double perovskite FeNaCs2Cl6
functional: PBE+U
cell volume V: 1171 Å³
number of formula units Z: 4

W4PtS10 (tungsten platinum sulfide) (space group C2/m)
functional: r2SCAN+rVV10
volume of the conventional unit cell: 566.5 Å³
number of formula units Z: 2